- Bi2Ca4O9 (space group P-3c1), electrons: HSE06 + spin-orbit coupling (PF/τ)_max (300 K) 3.0 ×10¹⁰ W/(m K² s), (PF/τ)_max (600 K) 7.7 ×10¹⁰ W/(m K² s), (PF/τ)_max (900 K) 12 ×10¹⁰ W/(m K² s)
- lithium azide (space group C2/m), electrons: r2SCAN + spin-orbit coupling maximum power factor divided by relaxation time at 300 K with a Seebeck coefficient magnitude of at least 100 μV/K 14 ×10¹⁰ W/(m K² s)